DFT results

formula; space group; theory; result
Na3La2PrTe6 (sodium lanthanum praseodymium telluride); C2/m; r2SCAN+rVV10; "hole effective mass perpendicular to the ab plane 0.53 m_e; mh* along b 1.6 m_e; a-axis hole effective mass 1.6 m_e"
TlPd2Se3 (thallium palladium selenide); P-3m1; r²SCAN; "effective hole mass parallel to the ab plane 0.79 m_e; effective hole mass along the crystallographic c axis 0.20 m_e"
Ba5Al2Se8 (barium aluminum selenide); Cmce; r2SCAN+rVV10; "effective hole mass along the crystallographic c axis 0.69 m_e; a-axis hole effective mass 5.1 m_e; mh* along b 16 m_e"
Rb2K2IrO4; C2/m; r²SCAN; mh* along b 6.6 m_e
CaCr2S4 (calcium chromium sulfide); Imma; r²SCAN; "mh* along b 1.5 m_e; a-axis hole effective mass 1.9 m_e; effective hole mass along the crystallographic c axis 5.3 m_e"
CaBO2(OH); P21; r²SCAN; "mh* along b 1.0 m_e; hole mass along an axis tilted 7° from [10−1] 5.8 m_e; hole mass along an axis tilted 27° from [101] 9.1 m_e"
Cu2MgO4 (copper magnesium oxide); I41/a; r²SCAN; "effective hole mass parallel to the ab plane 5.6 m_e; effective hole mass along the crystallographic c axis 4.3 m_e"
VO2 (vanadium oxide); Pnma; r2SCAN+U; "effective hole mass along the crystallographic c axis 1.3 m_e; mh* along b 1.6 m_e; a-axis hole effective mass 4.5 m_e"